According to r2SCAN meta-GGA, Nb3C2S2 (P-3m1) has a magnetic moment of 0.00 μB per atom.
According to r²SCAN+rVV10, baddeleyite-type TiO2 (P21/c) has a density of 4.61 g/cm³, an energy above competing phases of 26 meV/atom and a cohesive energy of 6.89 eV/atom. As measured, it has a density of 4.72 g/cm³ (akaogiite). As measured, TiO2 (phase not stated) has a cohesive energy of 6.62 eV per atom.
At the HSE06 hybrid DFT level, K3Cu3As2 (R-3m) shows a theoretical least direct gap of 2.06 eV.
According to HSE06 hybrid DFT, Pb2SrSb2 (P-3m1) has a theoretical least direct gap of 0.15 eV and a density of 6.73 g/cm³.
At the r²SCAN+rVV10 level, Bi2LuO4I (P4/mmm) shows a change of the mean refractive index with pressure of 9.29 10⁻³ per GPa, a largest stress-optic coefficient of 16.76 per TPa, a largest acousto-optic figure of merit for longitudinal sound of 21.14 10⁻¹⁵ s³/kg and a largest Brillouin figure n⁷p²/ρv of 534 10⁻⁹ m² s/kg.
According to r2SCAN meta-GGA, RbOH (Cmc21) has a density of 3.61 g/cm³, an energy above competing phases of -194 meV/atom and a cohesive energy of 3.38 eV/atom. Measurements on RbOH (P21/m) find a density of 3.202 g/cm³ (284 K).
At the HSE06 hybrid DFT level, TiCu2Tl2S4 (P42/mcm) shows a theoretical band gap of 1.76 eV.
According to r²SCAN+D3(BJ), a sheet of 2H-SnS2 (P-3m1) (1 layer) has a cleavage energy of 0.28 J/m².
According to r²SCAN, from the optical spectrum, Rh4Ru2Sc2C (I4/mmm) has a plasma energy of the free electrons of 5.24 eV.
At the r2SCAN meta-GGA level, PdY3Ge2 (Pnma) shows a density of 6.14 g/cm³, an energy above competing phases of 17 meV/atom, a cohesive energy of 5.03 eV/atom and a states at Fermi level of 0.41 per eV per atom.
At the rev-vdW-DF2 level, cubic TaKO3 ((001) biaxial strain, ε = +0.75%) shows a theoretical band gap of 2.06 eV. Experimentally, unstrained TaKO3 (perovskite, cubic, Pm-3m) has a band gap of 3.62 eV (286 K, second of two analyses, Faraday effect).
According to CHGNet 0.3.0 (machine-learned potential), B2 AlRu (Pm-3m) ((111) in-plane biaxial strain of +2%, no out-of-plane cell relaxation) has a lowest optical phonon at the zone centre (negative if imaginary) of 116.2 cm⁻¹.